Calculated properties

boron nitride, migration of the C_N–V_N pair, hexagonal, charge state 0 by CCSD(T) embedded in RPA+ (remark: this method missed its lab check) => three-dimensional diffusion barrier 6.12 eV